crystal	symmetry	case	theory	remark	result	expt.
Ba2FeN3 (barium iron nitride)	Cmce, orthorhombic	-	r²SCAN	-	density 5.77 g/cm³; E_hull (compound itself excluded from the hull) 29 meV/atom; cohesive energy Ec 4.48 eV/atom; density of states at the Fermi level 0.10 per eV per atom	-
Cs3LuGe3O9	Cmcm, orthorhombic	-	r²SCAN	-	static dielectric constant 9.3	-
InGaSSe	R3m, rhombohedral	nanosheet, 1 layer	PET-OMAD-S+D3(BJ) (machine-learned potential)	-	cleaving energy 0.48 J/m²	-
La2InSe4Cl	C2/m, monoclinic	-	HSE	-	calculated minimum direct band gap 1.44 eV	-
alpha′-Ag3In	Pm-3m, cubic	-	MACE-MPA-0 (machine-learned potential)	-	lowest ω_opt(Γ) (< 0 if imaginary) 81.96 cm^-1	-
NaTiS2 (sodium titanium disulfide)	R-3m, rhombohedral	-	PET-OMAD-S (machine-learned potential)	without LO-TO splitting	highest Γ-point phonon frequency 385 cm^-1	-
BN	F-43m	-	WC	-	hole effective mass (harmonic mean over directions) 0.522 m0	-
LiCaN (lithium calcium nitride)	F-43m, cubic	-	r²SCAN+rVV10	-	atomic volume 13.8 Å^3/atom	-
GeSiO4	P2/c, monoclinic	+1% biaxial strain in the (001) plane	HSE06@PBE	-	calculated Eg (direct) 4.570 eV	-
HfTa3B4	Pm	-	r²SCAN	-	density 13.71 g/cm³; E_hull (compound itself excluded from the hull) -2 meV/atom; cohesive energy Ec 7.74 eV/atom; density of states at the Fermi level 0.19 per eV per atom	-
intermetallic YRhGa	Pnma, orthorhombic	-	GGA-PBE	-	atomic volume 19.2 Å^3/atom	-
WC-type tantalum nitride	-	-	GGA-PBE	-	density of states N(E) averaged over approximately EF ± 0.2 eV 0.035 states/eV per atom; VRH shear modulus G 240.0 GPa; E_Hill 582.7 GPa; elastic constant C11 634.4 GPa; elastic constant C12 203.1 GPa; elastic constant C13 145.2 GPa	TaN (ε, P-62m): Young's modulus 575.65 GPa (293 K)
PdGa2Cl6 (palladium gallium chloride)	Fm-3m, cubic	-	r²SCAN+rVV10, averaged at 300 K	-	average hole effective mass 2.11 m0	-
Rb3Ga4SbBr12	I23, cubic	-	r²SCAN+rVV10	-	calculated VBM–CBM gap 3.49 eV	-
BaBeSi2O6	P1	-	HSE	-	calculated VBM–CBM gap 6.87 eV	-
In4P3Sb	I-42m	-	GGA-PBEsol	-	elastic constant C33 83.87 GPa; elastic constant C44 37.77 GPa; Poisson's ratio (Hill) 0.292; empirical Vickers hardness estimate 4.317 GPa; vL (polycrystal) 4.370 km s⁻¹; transverse elastic wave velocity in the polycrystal 2.369 km s⁻¹	-
MnFeTaO6	P-421m	-	r²SCAN	-	density 6.89 g/cm³; cohesive energy Ec 5.97 eV/atom	-
O'3-sodium nickel oxide	C2/m, monoclinic	double counting: following, kelvin: 600	PBEsol+DMFT at 600 K, paramagnetic	-	maximum single-axis long-lived local moment of the paramagnetic phase from DMFT 1.0 Bohr magnetons; highest DMFT-calculated instantaneous local moment along the quantization axis 1.35 Bohr magnetons	-
Hf2S2SeTe	Pm, monoclinic	nanosheet, 2 layers	PBE+D3(BJ)	-	cleaving energy 0.43 J/m²	-
Ba2FeTaO6 (barium iron tantalate)	Fm-3m, cubic	-	r²SCAN+U	-	density 7.54 g/cm³; E_hull (compound itself excluded from the hull) -56 meV/atom	-
Li3Be2I7 (lithium beryllium iodide)	C2/m, monoclinic	-	r²SCAN+rVV10	-	formation energy -0.97 eV/atom	-
BiSbSeTe2	R3m	sheet, 3 layers	revPBE+D3(BJ)	-	cleaving energy 0.69 J/m²	-
AlCrO3 (aluminum chromium oxide)	R-3, rhombohedral	double counting: following, kelvin: 600	PBEsol+DMFT at 600 K	-	magnetic-ion contribution to the states at the poorer edge of the DMFT gap (0 if there is no gap or a wide band sets it) 74 %; DMFT lasting moment m averaged over the Cr sites 2.9 Bohr magnetons	-
Al2BAs3	I-4m2, tetragonal	on the lattice of Al2BP3	GGA-PBEsol	-	calculated Eg (direct) 0.620 eV	-
intermetallic ZrAuGa	F-43m, cubic	-	r²SCAN	without LO-TO splitting	highest Γ-point phonon frequency 195 cm^-1	-
zircon-type BVO	-	-	r²SCAN+rVV10	-	magnetic moment per atom 0.00 μB per atom	-
corundum (aluminum oxide)	-	(10-11) surface plane, 4.0 Å film	HSE06@PBE	-	surface electron affinity (EA) 3.28 eV	Al2O3 (phase not stated): surface electron affinity 1 eV
Na2AuSb (sodium gold antimonide)	Cmcm, orthorhombic	-	HSEsol	-	calculated minimum direct band gap 0.65 eV; density 5.97 g/cm³; E_hull (compound itself excluded from the hull) -51 meV/atom	-
HfGe3O8	Immm, orthorhombic	-	HSE06@PBE	-	calculated VBM–CBM gap 3.38 eV	-
Co3SiP5	Pmn2_1, orthorhombic	-	GGA-PBEsol	-	magnetic moment per atom 0.00 μB per atom	-
Mg2RhB6	Cmmm	-	PBEsol, quasi-harmonic to first order	-	direction-averaged linear CTE at room temperature from PBEsol 7.8 10⁻⁶/K; average linear thermal expansion coefficient from 300 to 1000 K calculated with PBEsol 10.0 10⁻⁶/K; thermodynamic Gruneisen parameter γth from PBEsol at room temperature 1.46; PBEsol thermal pressure coefficient at room temperature 4.25 MPa/K	-
tetragonal strontium stannate	I4/mcm, tetragonal	-	r²SCAN	-	me* 0.31 m0	-